Calculated properties

DFT-r2SCAN gives tetragonal Ga2GeSe (I-42d, no. 122) (for T = 300 K) a median phonon MFP for thermal transport of 87 nm, a median group velocity of heat-carrying phonons of 2.2 km/s and a median heat-carrier lifetime of 38 ps.
DFT-r2SCAN gives monoclinic MgRuO4 (P2/c, no. 13) (for T = 600 K) a median phonon MFP for thermal transport of 9.5 nm, a median group velocity of heat-carrying phonons of 3.3 km/s and a median heat-carrier lifetime of 2.6 ps.
r2SCAN+U gives CuMgCoO4 (Imma) (at 600 K) a median phonon MFP for thermal transport of 64 nm, a median group velocity of heat-carrying phonons of 4.2 km/s and a median heat-carrier lifetime of 13 ps.
DFT-r2SCAN gives monoclinic Ni4Ge3Si (P2_1/m, no. 11) (for T = 300 K) a median phonon MFP for thermal transport of 27 nm, a median group velocity of heat-carrying phonons of 3.0 km/s and a median heat-carrier lifetime of 8.0 ps.
DFT-r2SCAN predicts that orthorhombic AgNbS3 (Cmcm, no. 63) (for T = 300 K) has a median phonon MFP for thermal transport of 10 nm, a median group velocity of heat-carrying phonons of 2.4 km/s and a median heat-carrier lifetime of 4.1 ps.
DFT-r2SCAN predicts that enargite-type Cu3PS4 (for T = 300 K) has a median phonon MFP for thermal transport of 130 nm, a median group velocity of heat-carrying phonons of 2.7 km/s and a median heat-carrier lifetime of 37 ps.
r2SCAN+U+rVV10 predicts that NiSb2F12 (P-1) (at 300 K) has a median phonon MFP for thermal transport of 11 nm, a median group velocity of heat-carrying phonons of 1.9 km/s and a median heat-carrier lifetime of 5.6 ps.
r2SCAN+U predicts that La2CoPtO6 (P21/c) (at 300 K) has a median phonon MFP for thermal transport of 38 nm, a median group velocity of heat-carrying phonons of 2.5 km/s and a median heat-carrier lifetime of 15 ps.
DFT-r2SCAN gives La2Ag2O2TeSe (P4mm) (at 300 K) a median phonon MFP for thermal transport of 3.1 nm, a median group velocity of heat-carrying phonons of 2.1 km/s and a median heat-carrier lifetime of 1.2 ps.
DFT-r2SCAN predicts that orthorhombic La4N2S3 (Pnnm, no. 58) (for T = 600 K) has a median phonon MFP for thermal transport of 10 nm, a median group velocity of heat-carrying phonons of 2.4 km/s and a median heat-carrier lifetime of 4.7 ps.
DFT-r2SCAN predicts that Nd4Si2O7Se3 (I41/amd) (at 300 K) has a median phonon MFP for thermal transport of 16 nm, a median group velocity of heat-carrying phonons of 2.5 km/s and a median heat-carrier lifetime of 5.9 ps.
r2SCAN+U predicts that monoclinic Ca2NiPtO6 (P2_1/c, no. 14) (for T = 300 K) has a median phonon MFP for thermal transport of 24 nm, a median group velocity of heat-carrying phonons of 2.9 km/s and a median heat-carrier lifetime of 7.1 ps.
r2SCAN+U gives BaSr2Mn2Si4O14 (C2) (at 600 K) a median phonon MFP for thermal transport of 16 nm, a median group velocity of heat-carrying phonons of 3.1 km/s and a median heat-carrier lifetime of 4.3 ps.
DFT-r2SCAN gives monoclinic MnAl2Se2S2 (C2, no. 5) (for T = 300 K) a median phonon MFP for thermal transport of 120 nm, a median group velocity of heat-carrying phonons of 2.5 km/s and a median heat-carrier lifetime of 41 ps.
DFT-r2SCAN predicts that monoclinic Cu3AsSeS3 (Cm, no. 8) (for T = 300 K) has a median phonon MFP for thermal transport of 110 nm, a median group velocity of heat-carrying phonons of 2.5 km/s and a median heat-carrier lifetime of 39 ps.
DFT-r2SCAN gives double perovskite Ba2ErRuO6 (for T = 300 K) a median phonon MFP for thermal transport of 15 nm, a median group velocity of heat-carrying phonons of 2.8 km/s and a median heat-carrier lifetime of 7.9 ps.
DFT-r2SCAN predicts that monoclinic NdP5 (P2_1/m, no. 11) (for T = 600 K) has a median phonon MFP for thermal transport of 31 nm, a median group velocity of heat-carrying phonons of 2.9 km/s and a median heat-carrier lifetime of 9.3 ps.
r2SCAN+U gives rhombohedral Mo2O3 (R-3c, no. 167) (for T = 300 K) a median phonon MFP for thermal transport of 100 nm, a median group velocity of heat-carrying phonons of 3.7 km/s and a median heat-carrier lifetime of 27 ps.
DFT-r2SCAN predicts that orthorhombic Cu3NbSe2S2 (Cmm2, no. 35) (for T = 300 K) has a median phonon MFP for thermal transport of 78 nm, a median group velocity of heat-carrying phonons of 2.1 km/s and a median heat-carrier lifetime of 33 ps.
r2SCAN+U gives hexagonal SrCo6O11 (P6_3/mmc, no. 194) (for T = 600 K) a median phonon MFP for thermal transport of 22 nm, a median group velocity of heat-carrying phonons of 4.0 km/s and a median heat-carrier lifetime of 4.6 ps.
r2SCAN+U gives rhombohedral CoGe(BO3)2 (R-3, no. 148) (for T = 300 K) a median phonon MFP for thermal transport of 49 nm, a median group velocity of heat-carrying phonons of 4.5 km/s and a median heat-carrier lifetime of 11 ps.
DFT-r2SCAN predicts that BaCu(SeO3)2 (C2/c) (at 300 K) has a median phonon MFP for thermal transport of 7.4 nm, a median group velocity of heat-carrying phonons of 1.8 km/s and a median heat-carrier lifetime of 4.0 ps.
r2SCAN+U predicts that triclinic Cu2FeAsO6 (P1, no. 1) (for T = 600 K) has a median phonon MFP for thermal transport of 11 nm, a median group velocity of heat-carrying phonons of 3.4 km/s and a median heat-carrier lifetime of 2.9 ps.
DFT-r2SCAN predicts that tetragonal La2NHTe (I-4m2, no. 119) (for T = 600 K) has a median phonon MFP for thermal transport of 12 nm, a median group velocity of heat-carrying phonons of 2.1 km/s and a median heat-carrier lifetime of 5.4 ps.